Formula & Method & Remark & Result \\
\hline
ScRh$_3$(110) contact to Sr$_3$P$_4$(010) & r²SCAN+rVV10 with HSE06 band edges & this method failed a lab check: a barrier's change between two metals on one substrate & electron barrier height 0.54 eV; hole barrier height 0.96 eV \\
Fm-3m Co2MnSi(110) on Pn-3m SiC2N4(110) & r²SCAN+rVV10 with HSE06 band edges & this method failed a lab check: a barrier's change between two metals on one substrate & electron barrier height 2.57 eV; hole barrier height 2.99 eV \\
TiAl(001) contact to Sc$_2$O$_3$(110) & r²SCAN+rVV10 with HSE06 band edges & this method failed a lab check: a barrier's change between two metals on one substrate & electron barrier height 1.16 eV; hole barrier height 4.52 eV \\
GaN–a-Hf$_{0.8}$Si$_{0.2}$O$_2$ interface & r²SCAN with hybrid band edges & a learned potential made the glass; this method failed a lab check: barrier for electrons & CBO (Hf$_{0.8}$Si$_{0.2}$O$_2$ relative to GaN) 2.253 eV \\